PBE gives NaLiCl2 (space group R-3m) a volume of the unit cell (hexagonal axes) of 239.6 Å³ and a number of atoms in the cell of 12.
PBEsol gives PdPtSr (space group Imma) a volume of the unit cell (12 atoms) of 234.9 Å³.
optB88-vdW gives K2Pd3Te4 (space group Fmmm) a volume of the unit cell (36 atoms) of 1093 Å³.
PBEsol predicts that BrClInK (space group P4mm) has a volume of the unit cell of 111.5 Å³ and a number of formula units Z of 1.